First-principles data

Q: What does r2SCAN with spin–orbit coupling give for Ba3ScBi3 (Cmce)?
A: The magnitude of the valence-band spin splitting is 0.00 meV, the linear-in-k valence-band spin-splitting parameter is 0.00 eV Å, the CB spin splitting is 0.00 meV and the conduction band spin splitting parameter αc is 0.00 eV Å.

Task: estimate the r2SCAN+rVV10 result for K5BaI6 (C2/m).
Answer: electric field gradient (EFG) Vzz at barium nuclei -0.21 ×10²¹ V/m², Ba quadrupolar asymmetry parameter ηQ 0.32, unsigned quadrupole coupling constant (QCC) of Ba 1.22 MHz and highest ν_NQR(Ba) 0.622 MHz

Task: estimate the r2SCAN+rVV10 result for Bi2Al4O9 (001) covered by Pb2ZrTiO6 (110) [perovskite (100)].
Answer: work of interfacial separation 0.99 J m-2, shortest distance across the interface 2.16 Å and dipole-induced potential shift at the interface 1.04 eV

Q: What does r2SCAN give for BaH2 (#62)?
A: The electron–LO-phonon coupling constant αe is 1.54, the electron-polaron binding energy Eb is 174 meV and the average LO phonon energy is 110 meV.

Task: estimate the r2SCAN result for NbZn3 on Si(111).
Answer: interfacial energy per unit area (γ_int) 0.92 J m-2

Q: What does HSE06 with spin–orbit coupling give for electron transport in half-Heusler ZrNiSn (#216)?
A: The absolute Seebeck coefficient S(T = 600 K) at doping level N = 1e+18 cm⁻³ is -454 μV/K, the absolute Seebeck coefficient S(T = 600 K) at doping level N = 1e+19 cm⁻³ is -410 μV/K, the absolute Seebeck coefficient S(T = 600 K) at doping level N = 1e+20 cm⁻³ is -221 μV/K and the absolute Seebeck coefficient S(T = 600 K) at doping level N = 1e+21 cm⁻³ is -73 μV/K.

Task: estimate the r2SCAN+rVV10 result for Au (111) covered by YIr2 (111).
Answer: work of interfacial separation 3.12 J m-2 and shortest distance across the interface 2.66 Å

Q: What does an optimally tuned hybrid (PBE-based) give for YVO4 (#63)?
A: The tuned SR EXX fraction is 22.4 % and the spatial spread of the Wannier orbital on which the hybrid functional is tuned is 1.06 Å².